Task: estimate the DFT (r2SCAN) result for Na2Ga2GeO6 [C2/m].
Answer: electron density-of-states effective mass 0.36 m₀, conduction band effective density of states N_c at 300 K 5.4e+18 cm⁻³, ΔE to next CB 3.73 eV, hole effective mass 3.0 m₀, valence band DOS mass 4.0 m₀ and 300 K effective density of valence-band states N_V 2e+20 cm⁻³

Q: What does DFT (r2SCAN) give for tetragonal SmBi2O4Cl [P4/mmm]?
A: The mean Sm Bader volume is 14.6 Å3, the mean Bi Bader volume is 20.1 Å3, the mean O Bader volume is 13.4 Å3 and the mean Cl Bader volume is 28.9 Å3.

Q: What does hybrid DFT (HSE06) give for orthorhombic Y3BiTe2 [Immm]?
A: The calculated band gap including spin-orbit coupling is 0.00 eV.

Q: What does DFT (r2SCAN) give for hexagonal La4FeOS6 [P63mc]?
A: The 300 K effective density of valence-band states N_V is 8.2e+20 cm⁻³, the ΔE to next VB (same spin) is 0.00 eV and the ΔE to VB top of opposite spin is 0.55 eV.

Task: estimate the DFT (r2SCAN) result for monoclinic FrBi(CO3)2 [C2/c].
Answer: electric field gradient V_zz at C 3.67 ×10²¹ V/m² and η_Q(C) 0.55

Q: What does DFT (r2SCAN) give for monoclinic MgWO4 [P2/c]?
A: The vibrational free energy at 50 K is 75 meV atom⁻¹, the vibrational free energy at 100 K is 74 meV atom⁻¹, the vibrational free energy at 200 K is 66 meV atom⁻¹, the vibrational free energy at 298 K is 51 meV atom⁻¹, the vibrational free energy at 600 K is -28 meV atom⁻¹ and the vibrational free energy at 1000 K is -187 meV atom⁻¹.

Q: What does DFT (r2SCAN) give for cubic Au12Ge [Im-3]?
A: The formation energy per atom is 0.1 eV atom⁻¹.

Q: What does r2SCAN+rVV10 give for Fm-3m Ni(111) on R-3m Sb(0001)?
A: The interface separation energy is 1.84 J/m^2, the shortest distance across the interface is 2.56 Å and the work function difference (Ni minus Sb) is 0.628 eV.

Task: estimate the r2SCAN+rVV10 result for TaO2(NO3) [Pnma].
Answer: calculated energy band gap 3.6 eV

Q: What does DFT (r2SCAN) give for orthorhombic MnB4 [Pnnm]?
A: The magnetization M is 0.0 Bohr magnetons per atom.

Q: What does DFT (r2SCAN) give for monoclinic La2AuSn2 [C2/m]?
A: The calculated energy band gap is 0.0 eV.

Q: What does DFT (r2SCAN) give for Tl3CaCd2F9 [P-3m1]?
A: The number of electrons in occupied 2p states per F atom is 5.7 and the mean energy of the filled fluorine 2p states measured from the valence band edge is -1.71 eV.

Q: What does DFT (r2SCAN) give for Zr5NiPb3 [P63/mcm]?
A: The ħω_p (intraband, unscreened) is 2.87 eV, the minimum unscreened plasma energy over polarizations is 1.78 eV, the lowest plasmon frequency is 15.50 eV, the solar-weighted absorptance of an optically thick sample is 48 %, the T_vis of a 10 nm film is 24 % and the width of the energy range where the principal components of Re ε differ in sign is 0.00 eV.

Task: estimate the r2SCAN+rVV10 result for Y4SbTe2S [P2/m].
Answer: NN Y–S separation 2.78 Å, NN Y–Sb separation 2.97 Å and NN Y–Te separation 3.05 Å

Q: What does DFT (r2SCAN) give for monoclinic Sc8PtZn2 [C2/m]?
A: The stiffness coefficient c46 is -0.1 GPa.

Q: What does r2SCAN+rVV10 give for NaIn2PaSe4 [P2/m]?
A: The hull distance is 102 meV atom⁻¹, the cohesive energy (E_coh) is 4.05 eV atom⁻¹, the mass density is 5.93 g/cm^3 and the energy of formation including the spin-orbit interaction is -1.048 eV atom⁻¹.

Q: What does r2SCAN with HSE06's shift give for melt-quenched amorphous tantalum hafnium zirconium oxide (Ta0.67Hf0.23Zr0.1O2.335) (remark: a learned potential made the glass)?
A: The calculated Tauc gap is 4.702 eV and the n(633 nm) is 2.121.

Task: estimate the DFT (r2SCAN) result for tetragonal HfPt2Cu [P4/mmm].
Answer: d_NN(Pt–Pt) 2.66 Å, NN Pt–Cu separation 2.72 Å and NN Hf–Pt separation 2.79 Å

Q: What does HSEsol give for cubic LiBaF3 [Pm-3m]?
A: The atomic volume is 12 Å³ per atom.

Task: estimate the r2SCAN with HSE06 band edges result for V_P in monoclinic Ca3Ge2P4 [P21/c] (4e (0.0, 0.56, 0.75), under optimal growth conditions for forming this defect) (remark: further charges may be stable).
Answer: E_form at the VBM (q = +1) 0.28 eV and E_form at the VBM (q = 0) 1.62 eV

Q: What does DFT (PBEsol) give for Y3Ir2Au [P4/mmm] (remark: doubtful)?
A: The electron-phonon interaction constant lambda is 0.260.

Task: estimate the r2SCAN+rVV10 result for monoclinic K4Hf2(O2)F10 [C2/m].
Answer: mass density 4.72 g/cm^3, energy above the convex hull of competing phases 48 meV atom⁻¹ and cohesive energy (E_coh) 5.19 eV atom⁻¹

Task: estimate the DD-RSH-CAM result for monoclinic MgGeAs2O8 [C2/m].
Answer: calculated direct gap E_g,dir 6.088 eV

Q: What does DFT (r2SCAN) give for tetragonal V2AlSb3 [P-4m2]?
A: The optical absorption per unit volume of a small spherical particle in water between 400 and 700 nm is 7.8 μm²/μm³ and the optical absorption per unit volume of a small spherical particle in water between 700 and 1350 nm is 2.8 μm²/μm³.